Within r2SCAN meta-GGA, cubic dititanium carbide is found to have a mean surface energy of the equilibrium morphology of 2.19 J m-2, a Wulff area fraction of the main facet family of 69 %, an equilibrium crystal shape (ECS) flatness of 1, an equilibrium crystal shape (ECS) elongation of 1, a Wulff crystal sphericity of 0.90 and a formation energy of a 5-nanometer particle of -0.504 eV/atom.